First-principles data

MnPtTe4 (space group C2/m, No. 12) | r2SCAN+rVV10 | mean Bader basin volume (Mn): 12.8 Å³ | mean Bader basin volume (Pt): 20.8 Å³ | mean Bader basin volume (Te): 30.2 Å³
TcI3Br (space group P2_1/m, No. 11) | r2SCAN+rVV10 | mean Bader basin volume (Tc): 15.6 Å³ | mean Bader basin volume (I): 39.1 Å³ | mean Bader basin volume (Br): 34.3 Å³
Hf2Ir2BiSb (space group Pm) | r2SCAN | mean Bader basin volume (Hf): 14.6 Å³ | mean Bader basin volume (Ir): 25.3 Å³ | mean Bader basin volume (Bi): 25.1 Å³ | mean Bader basin volume (Sb): 23.5 Å³
La3MgN3 (space group P4/mmm) | r2SCAN | mean Bader basin volume (La): 21.4 Å³ | mean Bader basin volume (Mg): 17.8 Å³ | mean Bader basin volume (N): 17.7 Å³